First-principles data

formula; symmetry; functional; result
monoclinic Zn₂InTeO₆; C2/c; DFT-HSE06; "magnitude of the largest O magnetic moment within atomic spheres 0.12 μB; magnitude of the largest Te magnetic moment within atomic spheres 0.11 μB"
monoclinic Cu₃TiBr₂F₆; C2/m; DFT-HSE06; magnitude of the largest Cu magnetic moment within atomic spheres 0.85 μB
Fr2IrF6; I4/mmm; DFT-HSE06; magnitude of the largest Ir magnetic moment within atomic spheres 0.54 μB
orthorhombic Ag₂NiScF₇; Imm2; DFT-HSE06; magnitude of the largest Ni magnetic moment within atomic spheres 1.76 μB
monoclinic AgMnBr₆; C2/m; DFT-HSE06; magnitude of the largest Mn magnetic moment within atomic spheres 3.95 μB
triclinic RbCo(SeO₄)₂; P1̄; DFT-HSE06; "magnitude of the largest Co magnetic moment within atomic spheres 3.15 μB; magnitude of the largest O magnetic moment within atomic spheres 0.10 μB"
orthorhombic CsBaVF₆; Imma; DFT-HSE06; magnitude of the largest V magnetic moment within atomic spheres 1.53 μB
orthorhombic Pd₃GaO₆; Cmmm; DFT-HSE06; magnitude of the largest Pd magnetic moment within atomic spheres 0.31 μB
monoclinic RbCuAsCl₆; C2; DFT-HSE06; magnitude of the largest Cu magnetic moment within atomic spheres 0.69 μB
triclinic Ba₃Mo₂O₂(PO₄)₄; P1̄; DFT-HSE06; magnitude of the largest Mo magnetic moment within atomic spheres 0.43 μB
triclinic NiCr₂Ti₃(PO₄)₆; P1; DFT-HSE06; "magnitude of the largest Cr magnetic moment within atomic spheres 3.27 μB; magnitude of the largest Ni magnetic moment within atomic spheres 1.74 μB"
BaMn2AmO5; P4/mmm; DFT-HSE06; "magnitude of the largest Am magnetic moment within atomic spheres 5.53 μB; magnitude of the largest Mn magnetic moment within atomic spheres 3.73 μB"